Simulation summary

CaPtAuAl2 (P4/nmm) / r2SCAN / Fermi-level density of states 0.51 per eV per atom
SrUO2N (I4/mcm) / r2SCAN / energy above hull (E$_{hull}$) 0.0 meV/atom / cohesive energy of the solid 6.41 eV per atom / mass density 7.97 g/cm^3 / formation energy with SOC -2.884 eV per atom
Zn$_{4}$Ti$_{2}$La (I4/mmm, no. 139) / r2SCAN / average volume per atom 18 Å3/atom
GeBrF (P2$_{1}$/m, no. 11) / HSE06 / calculated min. direct gap 3.62 eV / calculated SOC-corrected band gap 3.27 eV
ErSb on AlN(0001) / r2SCAN with HSE06 band edges (remark: this method failed its lab check; 4f levels left out) / electron Schottky barrier 2.45 eV / hole Schottky barrier 3.16 eV
gurimite (V$_{2}$Ba$_{3}$O$_{8}$), (01-12) surface, outermost layer O, subsurface Ba / r2SCAN / out-of-plane displacement of outer oxygen atoms (positive away from the slab centre) 0.18 Å
BaPt2Zn3 (C2/m) / r2SCAN / unscreened Drude plasma frequency ħω_p 3.65 eV / minimum unscreened plasma energy over polarizations 2.17 eV / lowest-energy plasmon 11.20 eV / negative of the ratio of the real to the imaginary part of the permittivity at 633 nm 0.57 / solar-weighted absorptance of an optically thick sample 37 % / VLT (10 nm film) 33 %
Pb contact on N-terminated diamond(110) / r2SCAN with HSE06 band edges (remark: this method failed its lab check) / electron Schottky barrier 2.07 eV / hole Schottky barrier 3.22 eV
amorphous Zn45Ge24Sn23Ga8 oxide / r2SCAN with HSE06's shift (remark: a learned potential made the glass) / index of refraction (n) for 633 nm light 1.930
Sc$_{5}$SiSe$_{5}$ (C2/m, no. 12) / r2SCAN / average Bader charge of Sc 1.69 e / average Bader charge of Si -1.89 e / average Bader charge of Se -1.31 e
anti-CdI2-structured Ta$_{2}$C(01−11)/CuPd(110) interface / r2SCAN+rVV10 / interfacial distance 2.12 Å
C$_{15}$H$_{11}$NO$_{4}$S (P-1, no. 2) / r2SCAN+rVV10 shifted to the HSE06 gap / n$_{∞}$ 1.89 / high-frequency relative permittivity 3.58 / optical constant n at 589 nm 1.98 / birefringence Δn at long wavelengths 0.545 / Δn at 589 nm 0.671 / reciprocal dispersive power 12